DFT results

compound	space group	functional	result
L21 GaMnRu2	-	PBEsol	current-weighted electron mean free path at 300 K 10 nm; unsigned degree of spin polarization of the electric current 0.0 %
MnCu4Sn	F-43m	PBEsol	current-weighted electron mean free path at 300 K 15 nm; unsigned degree of spin polarization of the electric current 0.0 %
MnSiY	Pnma	PBEsol	current-weighted electron mean free path at 300 K 1.7 nm; unsigned degree of spin polarization of the electric current 0.0 %
L10 iron platinum	-	PBEsol	current-weighted electron mean free path at 300 K 35 nm; current spin polarization (majority spin positive) 78 %